DFT results

Ac2NOCl [I-4m2]
functional: r²SCAN
average high-frequency dielectric constant: 4.626
long-wavelength index of refraction (isotropic average): 2.151